## film of F-43m InP(100) on P-3m1 PtS2(0001)
r²SCAN+rVV10 with HSE06 band edges results
VBM of InP relative to PtS2: 0.611 eV
CBM of InP relative to PtS2: 0.793 eV